DFT results

With G0W0 from r2SCAN, before the exciton, we obtain for Li2CaGeO4 (I-42m) a one-shot GW bandgap before subtracting the exciton binding energy of 7.33 eV.